First-principles data

compound, space group, case, theory, ε(+1/-1) − Ev [eV], Ec − ε(+1/-1) [eV]
Mg2Na14Te9, P-3, H interstitial, r2SCAN+rVV10 with HSE06 band edges, 1.68, 1.35